Computed values

Cd5S3SeTe in R3m; PBE; conventional cell volume (hexagonal axes) 865.3 Å³; number of formula units Z 3
CaSnS2 in P4/mmm; B3LYP; conventional cell volume 100.3 Å³; number of atoms in the cell 4